Formula; Symmetry; Method; Remark; Magnetic moment per formula unit [μB]
rhombohedral FeTiF6; No. 148; r²SCAN+rVV10; -; 4.0
rhombohedral CrAs2Se6; No. 146; LDA; doubtful: the run may have ended in a false, metastable or unconverged electronic or spin state; 0.00
Mn2InTiTe5; P3; r²SCAN+rVV10; the magnetic order is undecided; 2.14
rhombohedral CsK2PuF6; No. 146; r²SCAN; -; 5.0